Calculated properties

löllingite (iron diarsenide) by Boltzmann transport with scattering in proportion to the density of states (r²SCAN's bands fitted to HSE06's, with spin-orbit coupling) => Seebeck coefficient with 10²¹ electrons per cm³ at 600 K, with scattering in proportion to the density of states -61 μV/K, Seebeck coefficient with 10²¹ holes per cm³ at 600 K, with scattering in proportion to the density of states 12 μV/K